Simulation summary

We ran r2SCAN on orthorhombic Ni-Cu compound Ni₂Cu (Immm) and found that its conventional cell volume (Z = 2) is 64.80 Å³ and its volume per atom is 10.80 Å³.
We ran LDA on Cu2MgO4 (P2/c) and found that its cell volume (14 atoms) is 145.9 Å³ and its volume per atom is 10.42 Å³.
We ran TPSS on Cs3KAg2P2 (Pm) and found that its cell volume is 271.9 Å³ and its number of atoms in the cell is 8.
We ran PBEsol on triclinic ZnGa₂S₂Se₂ (P1) and found that its cell volume V (Z = 1) is 154.8 Å³ and its volume per atom is 22.12 Å³.
We ran rev-vdW-DF2 on trigonal SnOS (P3m1) and found that its conventional cell volume is 53.77 Å³ and its number of atoms in the cell is 3.
When trigonal Pd₃P₂S₈ (P3̄m1) is calculated with rev-vdW-DF2, the cell volume V (Z = 1) is 295.6 Å³ and the volume per atom is 22.74 Å³.
We ran PET-OMat-S+D3(BJ) (machine-learned potential) on Be2SnZn2Te5 (Imm2) and found that its unit cell volume (20 atoms) is 550.7 Å³ and its volume per atom is 27.53 Å³.
When orthorhombic Ti-Mo-Pt-Cu compound TiMoPtCu (Pmmm) is calculated with SCAN+rVV10, the volume of the unit cell (Z = 1) is 56.33 Å³ and the volume per atom is 14.08 Å³.